DFT results

r2SCAN+rVV10 gives IrP3(110) with a Hf5Ge3(10-10) overlayer a shortest nearest-neighbor distance across the interface of 2.50 Å and an interfacial dipole of -1.53 eV.
DFT (r2SCAN) gives Mo2KO6F in C2/c a ΔHf of -2.27 eV atom⁻¹.